Computed values

* Tl3YSn2Se6 (space group C2/m): r2SCAN+rVV10 colour CIELAB (L*) 65, colour CIELAB (a*) 2, colour CIELAB (b*) -3, colour CIELAB (C*) 3
* W<sub>2</sub>MoCr (space group P4/mmm, #123): DFT-r2SCAN colour CIELAB (L*) 80, colour CIELAB (a*) -1, colour CIELAB (b*) -2, colour CIELAB (C*) 2
* LaNi2Ge2 (space group I4/mmm): DFT-r2SCAN colour CIELAB (L*) 70, colour CIELAB (a*) 1, colour CIELAB (b*) 1, colour CIELAB (C*) 1
* SrCu2Zn2 (space group C2/c): DFT-r2SCAN colour CIELAB (L*) 88, colour CIELAB (a*) -1, colour CIELAB (b*) 7, colour CIELAB (C*) 7
* Y2Pd2Ag3 (space group C2/m): DFT-r2SCAN colour CIELAB (L*) 74, colour CIELAB (a*) 4, colour CIELAB (b*) 0.00, colour CIELAB (C*) 4
* MnPd4PtP (space group P4/mmm): DFT-r2SCAN colour CIELAB (L*) 81, colour CIELAB (a*) -1, colour CIELAB (b*) 5, colour CIELAB (C*) 5
* Hf<sub>3</sub>SiN (space group Cmcm, #63): DFT-r2SCAN colour CIELAB (L*) 75, colour CIELAB (a*) 0.00, colour CIELAB (b*) 4, colour CIELAB (C*) 4
* Pt<sub>3</sub>IrTe<sub>8</sub> (space group C2/m, #12): r2SCAN+rVV10 colour CIELAB (L*) 81, colour CIELAB (a*) -1, colour CIELAB (b*) 0.00, colour CIELAB (C*) 1